Simulation summary

rhombohedral TlInSe2 (#160) by LAK → unit-cell volume (hexagonal axes, 12 atoms) 349.3 Å³, volume per atom 29.11 Å³
D022 VAl3 (#139) by PET-MAD-S 1.6 (machine-learned potential) → unit-cell volume (8 atoms) 115.2 Å³